formula	symmetry	functional	remark	result
Co₂PdPt	P4/mmm, tetragonal	DFT (PBEsol)	-	unit cell volume 51.27 Å³; number of formula units Z 1
CuLiS	P4/nmm, tetragonal	r2SCAN+rVV10	-	unit cell volume 82.50 Å³; number of atoms in the cell 6
CaMg4Ta	P-6m2	DFT (PBE)	-	unit cell volume (Z = 2) 292.1 Å³
AgCr₄Te₈Zn	F4̄3m, cubic	PET-OMat-S (machine-learned potential)	-	unit cell volume 1510 Å³; number of formula units Z 4; volume per atom 26.96 Å³
MnCoNiAl	Pmmm	DFT (r2SCAN)	-	unit cell volume 47.12 Å³; number of atoms in the cell 4
B4Se5S	P21/m	r2SCAN+rVV10	-	unit cell volume (20 atoms) 475.4 Å³
AlClO	Pmmn, orthorhombic	PBE+D3(BJ)	-	unit cell volume 89.59 Å³; number of formula units Z 2
HfO₆Sr₂Zr	I4/m, tetragonal	DFT (PBE)	-	unit cell volume (20 atoms) 281.1 Å³
Pt₂Ta	Cmcm, orthorhombic	DFT (r2SCAN)	-	unit cell volume 193.4 Å³; number of atoms in the cell 12
PTi₂	Pnma, orthorhombic	DFT (PBEsol)	-	unit cell volume 171.8 Å³; number of atoms in the cell 12
α-GeTe	R3m	SCAN	-	unit cell volume (hexagonal axes, 6 atoms) 158.4 Å³
NiO₆RhSr₂	P2₁/c, monoclinic	DFT (r2SCAN)	-	unit cell volume 237.2 Å³; number of formula units Z 2
Co	Fm-3m	DFT (PBEsol)	-	unit cell volume 41.36 Å³; number of atoms in the cell 4
BCl₂O₃RbZn₂	R32, rhombohedral	hybrid DFT (HSE06)	-	unit cell volume (hexagonal axes) 595.1 Å³; number of atoms in the cell 27; volume per atom 22.04 Å³
CuGdO₄Y	Cmcm, orthorhombic	MACE-MPA-0 (machine-learned potential)	-	unit cell volume (Z = 4) 360.7 Å³; volume per atom 12.88 Å³
BiGaO₃	Cm, monoclinic	r2SCAN+rVV10	-	unit cell volume (10 atoms) 128.3 Å³; volume per atom 12.83 Å³
HfSi₈Ti₂Zr	Cm, monoclinic	PET-OMAD-S (machine-learned potential)	-	unit cell volume (24 atoms) 360.2 Å³
AuBiCa	F4̄3m, cubic	HSEsol	-	unit cell volume 318.6 Å³; number of formula units Z 4
Cl₈NpPb₂Tl	P2/m, monoclinic	r2SCAN+U	-	unit cell volume 401.9 Å³; number of formula units Z 1
C₂N₃Ti₄W	R3m, rhombohedral	PET-OMat-S (machine-learned potential)	-	unit cell volume (hexagonal axes) 299.5 Å³; number of atoms in the cell 30; volume per atom 9.982 Å³
CoGe₃La	I4mm, tetragonal	SevenNet-l3i5 (machine-learned potential)	-	unit cell volume 189.0 Å³; number of formula units Z 2
Si3Ge5	Cm	GFN1-xTB (tight binding)	-	unit cell volume 374.0 Å³; number of atoms in the cell 16
ClPSi	R3m, rhombohedral	r2SCAN+rVV10	-	unit cell volume (hexagonal axes) 203.0 Å³; number of formula units Z 3
HgV	R3̄m, rhombohedral	DFT (PBEsol)	not the ground state	unit cell volume (hexagonal axes, Z = 3) 101.3 Å³